Calculated properties

DFT-HSE06 predicts that trigonal Sr3Al2HfO9 (strontium aluminum hafnium oxide) (space group P-3m1, #164) has a computed bandgap energy of 0.00 eV.
DFT-HSE06 predicts that orthorhombic BiScGeTe4 (space group Pnma, #62) has a computed bandgap energy of 0.78 eV.
DFT-HSE06 gives Pt (space group R-3m) a computed bandgap energy of 0.00 eV. In the lab, Pt (Fm-3m) shows a band gap of 0 eV (a metal, no gap).
DFT-HSE06 predicts that a random solid solution of Ba0.743Ca0.257F2 (space group Fm-3m, #225) has a computed bandgap energy of 8.39 eV.